Computed values

compound	symmetry	theory	remark	result
amorphous As0.5Sb0.09P0.09S0.32	-	r2SCAN+rVV10	a learned potential made the glass	mass density ρm 3.93 g/cm³
amorphous silicon yttrium oxynitride (Y/(Si+Y) = 0.45, N/(N+O) = 0.12)	-	a learned potential	-	dens. 3.805 g/cm³; number of atoms per unit volume 74.852 atoms/nm³; mean cation coordination number 5.189
amorphous Si–Se (40 at.% Si and 60 at.% Se)	-	r2SCAN+rVV10	a learned potential made the glass	mass density ρm 3.20 g/cm³
BaCdOSe	Cmcm, #63	r2SCAN	-	crystallographic density Dx 6.16 g/cm³; energy relative to competing phases 91 meV atom⁻¹; cohesive energy Ec 3.91 eV atom⁻¹
Hf5Ta3N12	I213, #199	r2SCAN	-	crystallographic density Dx 10.83 g/cm³; cohesive energy Ec 7.23 eV atom⁻¹; total density of states (TDOS) at EF 0.34 per eV per atom
La4NiSi3	Pmm2	r2SCAN	-	crystallographic density Dx 5.71 g/cm³
Cs8Ta8Si8PoS39	P1	HSEsol	-	crystallographic density Dx 4.18 g/cm³; energy relative to competing phases 28 meV atom⁻¹
amorphous Fe0.72Zr0.13Si0.15	-	r2SCAN	a learned potential made the glass	dens. 7.028 g/cm³; ΔE_form -0.084 eV atom⁻¹